First-principles data

formula	space group	case	method	remark	result
LiGa2TaN4	#7	-	r²SCAN	-	K0 138 GPa
Sc4N2Se3	#12	-	HSE	-	computed Eg 2.3 eV
SrTa6O16	#8	-	r2SCANh	-	computed lowest direct bandgap 4.53 eV; bandgap calculated with spin–orbit coupling (SOC) 3.77 eV; density 8.06 g/cm³; ΔE vs. competing phases 14 meV per atom
YGe3	#63	at 300 K	r²SCAN	metallic, and in good metals electrons carry most of the heat; the lattice part leaves out scattering by electrons, so may be too high	lattice contribution to the thermal conductivity parallel to a 1.8 W m-1 K-1; lattice thermal conductivity along the b axis 1.2 W m-1 K-1; lattice thermal conductivity along the c axis 2.9 W m-1 K-1
Ti2Ru3Sn	#123	-	r²SCAN	-	G 113 GPa; modulus of elasticity 290 GPa; Poisson's ratio σ 0.28; density 9.52 g/cm³; bulk modulus under hydrostatic loading 223 GPa; Ranganathan–Ostoja-Starzewski anisotropy index 0.09
baddeleyite (ZrO2)	-	(Ca(Zr) + Ca(Zr)) complex	HSE	the host may rearrange around Ca_Zr–Ca_Zr(+1); a lower state of Ca_Zr–Ca_Zr(+1) may be missing; the host may rearrange around Ca_Zr–Ca_Zr(0)	(1+/0) charge transition level above the VBM 0.51 eV; (1+/0) charge transition level below the CBM 4.69 eV
W2MoCo	R-3m	-	HSE	-	average DOS within approximately ±0.2 eV of the Fermi level 0.558 states/eV per atom; near-EF spin polarization -5.70 %; largest local magnetic moment (spin contribution) 1.980 μ_B
PbHfxTi1−xO3 (x = 0.25)/LaGaxSc1−xO3 (x = 0.25) on a (001) LaGa0.25Sc0.75O3 substrate	-	-	a dielectric-dependent hybrid+SOC	-	ΔEv (first layer relative to the second layer) 0.983 eV; computed band gap Eg of the first layer 2.501 eV; computed band gap Eg of the second layer 6.390 eV
Nb5Ge3B	#193	-	r²SCAN	-	energy of the highest-frequency phonon mode 73 meV
PrOBr	#129	at 300 K	r2SCAN+rVV10	-	phonon frequency at 50% of cumulative κ_lat (grain size 100 nm) 84 cm^-1; phonon frequency at 90% of cumulative κ_lat (grain size 100 nm) 385 cm^-1
Ag8Ga	#139	-	r²SCAN	metallic, and in good metals electrons carry most of the heat	Pugh's ductility index (B/G) 3.81; longitudinal sound velocity 3.70 km s⁻¹; speed of sound (transverse waves) 1.63 km s⁻¹; average sound velocity 1.84 km s⁻¹; Debye characteristic temperature 213 K; κ_min 0.58 W m-1 K-1
BaBiO3	Pm-3m	-	HSE	-	average DOS within approximately ±0.2 eV of the Fermi level 0.122 states/eV per atom
InAs1−xPx (x = 0.4375)/Cd0.5625Mg0.4375S0.0625Se0.9375 on a (110) InP substrate	-	-	HSE06+SOC	this method failed a lab check: barrier for electrons	ΔEc (second layer relative to the first layer) 0.336 eV
Ca3Ag6Sn5	#71	-	Eliashberg theory (on r2SCAN's linear response, with PBEsol's spin-orbit correction)	-	Sommerfeld constant from r2SCAN with any spin-orbit coupling correction included 20.16 mJ/(mol K²); anisotropic Eliashberg Tc with the r2SCAN functional (incl. SOC correction, if any) 0.8 K; EPC constant λ (r2SCAN, SOC-corrected where applicable) 0.52; Tc from the isotropic Eliashberg equations using r2SCAN with any SOC correction applied 0.7 K; London magnetic penetration depth of the defect-free crystal (r2SCAN plus any SOC correction) 60 nm; intrinsic coherence length ξ0 (r²SCAN, SOC-corrected where applicable) 737 nm
KCa4(BO3)3	#40	F(O) center, site 4b at 0.25 0.03 0.59	HSE	-	(1+/1-) charge transition level above the VBM 5.16 eV; (1+/1-) charge transition level below the CBM 1.33 eV
SrPdCl6	#166	-	r2SCAN+rVV10	-	Pugh's ductility index (B/G) 2.80; longitudinal sound velocity 3.16 km s⁻¹; speed of sound (transverse waves) 1.55 km s⁻¹; average sound velocity 1.74 km s⁻¹; Debye characteristic temperature 178 K; κ_min 0.41 W m-1 K-1
ZnAs2O4	P42/mbc	-	r²SCAN	-	O 2p electron count per atom (filled states) 5.1; normalized first moment of the occupied O 2p projected density of states about the VBM -3.53 eV
B2 SmRh (100)/monoclinic Y2Si2O7 (110) stack	-	-	r2SCAN+rVV10	-	minimum interfacial distance 2.09 angstrom; interfacial dipole 0.81 eV
NaGd(SO4)2·H2O	#154	-	r²SCAN	-	main component Vzz of the EFG tensor at S -0.37 ×10²¹ V/m²; EFG asymmetry parameter η at the S site 0.76; size of the S NMR quadrupolar coupling CQ 0.619 MHz; highest S NQR frequency 0.338 MHz
Cd4Sb3As	P21	temperature: 600, bands: hse06, carriers: holes, doping: 19	perturbation theory (r2SCAN)	-	ε∞ (AMSET input) 20.2
Ta2RhIrSn2	#6	-	r²SCAN	-	second-order elastic constant C44 76.2 GPa; second-order elastic constant C55 76.3 GPa; second-order elastic constant C66 80.9 GPa; second-order elastic constant C15 -6.6 GPa; second-order elastic constant C25 6.6 GPa; second-order elastic constant C35 0.0 GPa
Pd (111)/MoC (10−11) interface	-	-	r2SCAN+rVV10	-	W_sep 4.10 J/m²; effective work of adhesion min(W_sep, 2γ_metal) 3.78 J/m²; Young's contact angle 0 deg; separation between the metal and substrate slabs 2.12 angstrom
kotoite-type Mg3(BO3)2	-	V(B) center	r2SCAN with HSE06 band edges	further charges may be stable	zero-phonon energy for electron capture at a centre of charge -1 3.78 eV; Franck–Condon relaxation energy on electron trapping by the -1 charge state 0.94 eV; ⟨ħω⟩ (e⁻ capture, initial q = -1) 69 meV; lower bound on the Huang–Rhys factor S for electron capture in charge state -1 13.6; classical ΔEb for nonradiative electron capture at charge -1 2.15 eV; PL peak position for radiative electron capture by the -1 charge state 2.84 eV
LaW2Si2C	#123	-	MS1	-	average DOS within approximately ±0.4 eV of the Fermi level 0.419 states/eV per atom
DyCd2	#191	-	r²SCAN	-	dysprosium 5d density of states at the Fermi energy per eV per dysprosium atom 1.35; cadmium 4d density of states at the Fermi energy per eV per cadmium atom 0.016
KHgNiCl6	#5	-	r2SCAN+U+rVV10	-	CBM effective mass 4.10 m_0
RbBSe3	#14	As(Se) center, site 4e at 0.44 0.68 0.68	r2SCAN+rVV10 with HSE06 band edges	-	luminescence band width at room temperature for capture of an electron by the defect with charge 0 0.52 eV
Cu2ZrBi2	#164	-	PET-OMAD-S (machine-learned potential)	-	second-order elastic constant C44 8.32 GPa; νH 0.309; polycrystalline longitudinal elastic wave velocity vl 2.654 km s⁻¹; transverse elastic wave velocity in the polycrystal 1.395 km s⁻¹; θD from elastic constants 164.3 K
TaV2Si6	#21	Hf(Ta) center, 1 in 4	r²SCAN	-	ΔE_sub 0.3 eV
amorphous germanium-selenium-sulfur (40 at.% Ge, 26 at.% Se and 34 at.% S)	-	-	r2SCAN+rVV10	a learned potential made the glass; this method failed its lab check; its conductivities tend to be low	Allen–Feldman κ at 600 K 0.197 W m-1 K-1
La2ScPd2	#127	-	r²SCAN	-	lanthanum 5d density of states at the Fermi energy per eV per lanthanum atom 1.35; lanthanum 4f density of states at the Fermi energy per eV per lanthanum atom 0.14; scandium 3d density of states at the Fermi energy per eV per scandium atom 1.55; palladium 4d density of states at the Fermi energy per eV per palladium atom 0.13
Ti6Ni5Ga	P-1	-	r²SCAN	-	second-order elastic constant C44 55.3 GPa; second-order elastic constant C55 50.1 GPa; second-order elastic constant C66 45.7 GPa; second-order elastic constant C14 0.8 GPa; second-order elastic constant C15 7.2 GPa; second-order elastic constant C16 8.5 GPa